Computed values

scandium titanium oxide (Sc$_2$TiO$_5$) [Pnma, orthorhombic] / r2SCAN with the gap of HSE06, with independent particles / film's extinction coefficient k at 532 nm 0.00 / film's refractive index n at 532 nm 2.19